DFT results

- polar orthorhombic ZrO2, As incorporated on the O sublattice (As_O), site 4a: 0.13 0.43 0.36: r²SCAN with HSE06 band edges (remark: further charges may be stable) (+3/+1) thermodynamic transition level above the valence band edge 2.60 eV, (+3/+1) thermodynamic transition level below the conduction band edge 2.90 eV, (+1/0) thermodynamic transition level above the valence band edge 3.14 eV, (+1/0) thermodynamic transition level below the conduction band edge 2.36 eV, (0/-1) thermodynamic transition level above the valence band edge 3.24 eV, (0/-1) thermodynamic transition level below the conduction band edge 2.26 eV
- Dy2O3 (P-3m1, No. 164), interstitial O (O_i): HSE06 hybrid DFT (remark: 4f levels left out) (0/-2) thermodynamic transition level above the valence band edge 2.63 eV, (0/-2) thermodynamic transition level below the conduction band edge 3.12 eV
- Ag2SnSe2S (Cmc2_1, No. 36), Ag-on-Sn antisite (Ag_Sn): HSE06 hybrid DFT (-1/-2) thermodynamic transition level above the valence band edge 0.79 eV, (-1/-2) thermodynamic transition level below the conduction band edge 0.03 eV
- K3Na2SnP3 (Cmce, No. 64), Na-on-Sn antisite (Na_Sn): r²SCAN+rVV10 with HSE06 band edges (remark: further charges may be stable) (+2/+1) thermodynamic transition level above the valence band edge 0.41 eV, (+2/+1) thermodynamic transition level below the conduction band edge 1.41 eV, (+1/-1) thermodynamic transition level above the valence band edge 0.48 eV, (+1/-1) thermodynamic transition level below the conduction band edge 1.34 eV, (-2/-3) thermodynamic transition level above the valence band edge 1.74 eV, (-2/-3) thermodynamic transition level below the conduction band edge 0.08 eV
- InGa2N3 (Cmc2_1, No. 36), vacancy on the In sublattice (V_In): HSE06 hybrid DFT (remark: further charges may be stable) (-1/-2) thermodynamic transition level above the valence band edge 1.43 eV, (-1/-2) thermodynamic transition level below the conduction band edge 0.73 eV, (-2/-3) thermodynamic transition level above the valence band edge 1.95 eV, (-2/-3) thermodynamic transition level below the conduction band edge 0.21 eV
- chekhovichite (Bi2Te2O5(TeO3)2), interstitial Te (Te_i): r²SCAN with HSE06 band edges (+4/+2) thermodynamic transition level above the valence band edge 2.06 eV, (+4/+2) thermodynamic transition level below the conduction band edge 2.00 eV, (+2/0) thermodynamic transition level above the valence band edge 2.08 eV, (+2/0) thermodynamic transition level below the conduction band edge 1.98 eV, (0/-1) thermodynamic transition level above the valence band edge 2.39 eV, (0/-1) thermodynamic transition level below the conduction band edge 1.67 eV
- ordered AgInSe1.5S0.5 (C2, No. 5), vacancy on the Se sublattice (V_Se), direct coordinates 0.24 0.24 0.24, Wyckoff symbol 4c: r²SCAN+rVV10 with HSE06 band edges (+2/0) thermodynamic transition level above the valence band edge 0.12 eV, (+2/0) thermodynamic transition level below the conduction band edge 1.04 eV
- β-Si3N4, C–C complex (C_Si–C_Si): PBE0 (remark: C_Si–C_Si(-4) may not be converged) (-2/-4) thermodynamic transition level above the valence band edge 4.95 eV